{"compound": "CdHgZn2S4", "space_group": "P-42m", "system": "+1.8% shear, axes [110] and [001]", "method": "Hartree-Fock+SOC", "E_strained − E_unstrained [meV per atom]": 0.920, "shear stress [GPa]": 0.666}
{"compound": "MgZnSe2", "space_group": "Pmc21", "method": "PET-OMAD-S (machine-learned potential)", "volume per atom [Å^3/atom]": 24.3}